Ga7Ge2 in P-1 was studied in r2SCAN meta-GGA, where its cell volume V equals 1477 Å³, its number of formula units Z equals 8 and its volume per atom equals 20.52 Å³.
Within r2SCAN meta-GGA, Au2InSeS2 in Cc is found to have a cell volume V (24 atoms) of 566.3 Å³.
BiScO4 in P2/c was studied in r2SCAN meta-GGA, where its cell volume V equals 151.4 Å³ and its number of atoms in the cell equals 12.
calcium bismuthide in P-3m1 was studied in r2SCAN meta-GGA (remark: doubtful: it relaxed to a cell whose proportions differ from the given one's by over 8%), where its cell volume V (Z = 1) equals 179.5 Å³ and its volume per atom equals 35.90 Å³.
Sc2Cd3SnO8 in Cm was studied in r2SCAN meta-GGA, where its cell volume V equals 390.8 Å³, its number of formula units Z equals 2 and its volume per atom equals 13.96 Å³.
Within HSE06 hybrid DFT, Cs2SO3 in P-3m1 is found to have a cell volume V (Z = 2) of 288.0 Å³.
Within MACE-MPA-0 (machine-learned potential), Ga3P2Sb in Imm2 is found to have a cell volume V of 281.6 Å³, a number of formula units Z of 2 and a volume per atom of 23.47 Å³.
Cs2AcLaTeS3 in Pm was studied in r2SCAN meta-GGA, where its cell volume V (8 atoms) equals 294.5 Å³.
YIr3 in R-3m was studied in r2SCAN meta-GGA, where its cell volume V (hexagonal axes) equals 631.8 Å³ and its number of atoms in the cell equals 36.
LiGaSe2 in P-4m2 was studied in r2SCAN+D3(BJ), where its cell volume V (Z = 1) equals 90.74 Å³ and its volume per atom equals 22.69 Å³.
Within r2SCAN+rVV10, barium zinc orthosilicate in P63 is found to have a cell volume V (42 atoms) of 617.0 Å³.
Within r2SCAN+rVV10, InVI3 in P63/mmc is found to have a cell volume V (Z = 2) of 350.3 Å³.